Computed values

At the r²SCAN+rVV10 level, Y4Te5Se (C2/m) shows a ⟨V_Bader⟩(Y) of 16.3 Å3, a ⟨V_Bader⟩(Te) of 46.6 Å3 and a ⟨V_Bader⟩(Se) of 35.1 Å3.
According to r²SCAN, SrInAl (Pnma) has a ⟨V_Bader⟩(Sr) of 21.0 Å3, a ⟨V_Bader⟩(In) of 36.0 Å3 and a ⟨V_Bader⟩(Al) of 25.0 Å3.
According to r²SCAN+rVV10, Ba6SbSe4 (Cmcm) has a ⟨V_Bader⟩(Ba) of 31.4 Å3, a ⟨V_Bader⟩(Sb) of 62.3 Å3 and a ⟨V_Bader⟩(Se) of 43.4 Å3.
According to r²SCAN, MgAuZn₂ (Cmcm) has a ⟨V_Bader⟩(Mg) of 6.7 Å3, a ⟨V_Bader⟩(Au) of 28.2 Å3 and a ⟨V_Bader⟩(Zn) of 17.3 Å3.